First-principles data

With r2SCAN, we obtain for Zr₃PdS (#63) a resistivity times mean free path along worst axis of 25.9 ×10⁻¹⁶ Ω m².
With r2SCAN, we obtain for Cs₃Rb₃AlF₈ (#166) a resistivity times mean free path along worst axis of 292 ×10⁻¹⁶ Ω m² and a spin polarisation of current of -6 %.
Calculations on LaY₂Co₆ (#191) with r2SCAN yield a resistivity times mean free path along worst axis of 91.1 ×10⁻¹⁶ Ω m².
Calculations on Ti₅NbMn₄ (#123) with r2SCAN yield a resistivity times mean free path along worst axis of 82.6 ×10⁻¹⁶ Ω m².
Calculations on ZrPt₂Cu (#123) with r2SCAN yield a resistivity times mean free path along worst axis of 31.0 ×10⁻¹⁶ Ω m².
With r2SCAN, we obtain for YMoON2 (P1) a resistivity times mean free path along worst axis of 57.4 ×10⁻¹⁶ Ω m².
With r2SCAN, we obtain for MgAlSi (#62) a resistivity times mean free path along worst axis of 37.9 ×10⁻¹⁶ Ω m².
With r2SCAN, we obtain for NiPt₅ (#65) a resistivity times mean free path along worst axis of 9.10 ×10⁻¹⁶ Ω m² and a spin polarisation of current of 2 %.
Calculations on MgRh6Ga5 (Immm) with r2SCAN yield a resistivity times mean free path along worst axis of 25.4 ×10⁻¹⁶ Ω m².
Calculations on Zr₃Ni₂Ge₄ (#12) with r2SCAN yield a resistivity times mean free path along worst axis of 27.0 ×10⁻¹⁶ Ω m².
With r2SCAN, we obtain for Sc6RhZn3 (P21/m) a resistivity times mean free path along worst axis of 47.9 ×10⁻¹⁶ Ω m² and a spin polarisation of current of 10 %.
With r2SCAN, we obtain for La₆CoRh₂ (#14) a resistivity times mean free path along worst axis of 29.6 ×10⁻¹⁶ Ω m² and a spin polarisation of current of 5 %.
With r2SCAN, we obtain for ordered Ba₀.₅Ca₁.₅Zn (#12) a resistivity times mean free path along worst axis of 44.3 ×10⁻¹⁶ Ω m² and a spin polarisation of current of 2 %.
Calculations on La₂SiP (#63) with r²SCAN+rVV10 yield a resistivity times mean free path along worst axis of 66.6 ×10⁻¹⁶ Ω m².
With r2SCAN, we obtain for FeNi₂B (#62) a resistivity times mean free path along worst axis of 19.7 ×10⁻¹⁶ Ω m² and a spin polarisation of current of 58 %.
With r2SCAN, we obtain for Rh₂VIn (#139) a resistivity times mean free path along worst axis of 24.8 ×10⁻¹⁶ Ω m².
Calculations on Ba4Pd5As5 (Cmcm) with r2SCAN yield a resistivity times mean free path along worst axis of 59.8 ×10⁻¹⁶ Ω m².
Calculations on Y₅Rh₂Ag (#140) with r2SCAN yield a resistivity times mean free path along worst axis of 31.6 ×10⁻¹⁶ Ω m².
Calculations on ZrNbCr (#74) with r2SCAN yield a resistivity times mean free path along worst axis of 24.4 ×10⁻¹⁶ Ω m².
With r2SCAN, we obtain for PdIrO4 (I41md) a resistivity times mean free path along worst axis of 25.5 ×10⁻¹⁶ Ω m².
Calculations on Rh₅Pt₁₂Ag (#12) with r2SCAN yield a resistivity times mean free path along worst axis of 10.8 ×10⁻¹⁶ Ω m² and a spin polarisation of current of 33 %.
With r2SCAN, we obtain for Y₃Au₂In₃ (#189) a resistivity times mean free path along worst axis of 28.2 ×10⁻¹⁶ Ω m².
With r2SCAN, we obtain for Ti2VGa (P4/mmm) a resistivity times mean free path along worst axis of 15.3 ×10⁻¹⁶ Ω m².
With r2SCAN, we obtain for CaLa3Ni8 (R3m) a resistivity times mean free path along worst axis of 21.9 ×10⁻¹⁶ Ω m².